Calculated properties

r2SCAN+rVV10 predicts that a neutral Mg-site vacancy in tetragonal ordered Mg0.2Cd0.8S in I-4 (in the magnesium-rich limit) has a change of net moment of 0.0 μB.
r2SCAN predicts that orthorhombic ordered Cd0.75Zn0.25O in Pmn21 has a spontaneous polarisation of 67.6 μC/cm², a switching barrier upper bound of 22.5 meV/atom, a polar well depth upper bound of 17.1 meV/atom, an ideal switching field upper bound of 12.0 MV/cm and a non-polar reference's energy above the crystal of 17.1 meV/atom.